Simulation summary

1. GeSb2Se2Te2 in R3m, ultrathin sheet, layer count 2: rVV10 cleaving energy 0.68 J/m^2
2. CoPS in Pmn21, temperature: 300: DFT-r2SCAN κL along the highest-κ direction at 300 K (r2SCAN, BTE) 80.05 W m⁻¹ K⁻¹, lowest principal lattice thermal conductivity at 300 K from the phonon Boltzmann equation with r2SCAN force constants 56.02 W m⁻¹ K⁻¹, κL anisotropy (max/min) at 300 K from the r²SCAN phonon BTE 1.43, isotope-pure κph at T = 300 K, averaged over directions (BTE, r2SCAN) 66.44 W m⁻¹ K⁻¹, Λ at κ_cum/κL = 0.5 (r2SCAN phonon BTE, 300 K) 75.6 nm